Simulation summary

Within r²SCAN, KTa7Nb2C9 (P4/mmm) is found to have a unit cell volume of 237.7 Å³, a number of atoms in the cell of 19 and a volume per atom of 12.51 Å³.